Calculated properties

At the PET-OMAD-S (machine-learned potential) level, potassium silver telluride (KAgTe) [P4/nmm] shows a conventional cell volume (6 atoms) of 175.4 Å³.
According to LDA, Ge2Sn [P-3m1] has a conventional cell volume (Z = 2) of 158.4 Å³ and a volume per atom of 26.40 Å³.
At the r²SCAN level, intermetallic Ni<sub>2</sub>Pd<sub>5</sub>Cu<sub>4</sub>Au [P4/mmm] shows a conventional cell volume (12 atoms) of 160.2 Å³.
At the PBEsol level, Ba3InO [Pm-3m] shows a conventional cell volume (Z = 1) of 158.8 Å³.
According to r²SCAN, Ba2AuGa3Ge4 [P-4m2] has a conventional cell volume (Z = 1) of 228.0 Å³.
According to r²SCAN+U, cesium cobalt oxide (CsCoO<sub>3</sub>) [P6<sub>3</sub>/mmc] has a conventional cell volume of 166.8 Å³ and a number of formula units Z of 2.
According to Stillinger-Weber (force field), cadmium mercury zinc sulfide (Cd<sub>3</sub>HgZn<sub>4</sub>S<sub>8</sub>) [R3m] has a conventional cell volume (hexagonal axes) of 1065 Å³ and a number of atoms in the cell of 48.
According to r²SCAN, ruthenium platinum cobalt germanide (RuPt<sub>2</sub>CoGe<sub>2</sub>) [P-6m2] has a conventional cell volume (6 atoms) of 83.40 Å³.